Crystal & Space group & System & Functional & Remark & Result \\
\hline
rhombohedral Sc$_4$AgGaAl$_2$ & R$\bar{3}$m, no. 166 & - & r2SCAN & - & bulk modulus 83 GPa \\
hexagonal Zr$_5$CuSn$_3$ & P6$_3$/mcm, no. 193 & - & r2SCAN & - & formation energy -0.6 eV/atom \\
monoclinic Ba$_5$Co$_5$O$_{14}$ & C2, no. 5 & - & r2SCAN+U & - & effective density of valence states at 300 K 1.9e+20 per cm³; distance to the next valence band of its spin 0.15 eV; distance to the valence top of the other spin 0.05 eV \\
α-Zr$_5$Si$_4$(101) slab & - & terminated by 2 Si, with Zr beneath & r2SCAN & - & tensile surface stress averaged over directions 1.3 N/m \\
orthorhombic Cs$_2$O$_2$ & Immm, no. 71 & $\mathrm{F_{O}}$ & r2SCAN+rVV10 with HSE06 band edges & further charges may be stable & transition level above valence band (0/-1) 1.10 eV; transition level below conduction band (0/-1) 2.12 eV \\
cubic MgZrPdZn & F$\bar{4}$3m, no. 216 & - & r2SCAN & - & electron-phonon coupling constant λ 0.362; electrons' mean free path at 300 K 6.285 nm \\
monoclinic C$_6$H$_8$Cl$_2$N$_4$S$_2$ & P2$_1$/c, no. 14 & - & r2SCAN+rVV10 shifted to the HSE06 gap & - & refractive index at long wavelengths 1.91; electronic permittivity 3.64; refractive index at 589 nm 1.98; birefringence at long wavelengths 0.383; birefringence at 589 nm 0.458; Abbe number 15 \\
monoclinic C$_5$H$_9$N$_3$O$_2$ & P2$_1$/c, no. 14 & - & r2SCAN+rVV10 shifted to the HSE06 gap & - & refractive index at long wavelengths 1.62; electronic permittivity 2.61; refractive index at 589 nm 1.64; birefringence at long wavelengths 0.192; birefringence at 589 nm 0.204; Abbe number 47 \\